- AlTiSe3 (P21/m): HSE06+D3 (remark: the magnetic order is undecided) total magnetic moment 1.0 μB/formula unit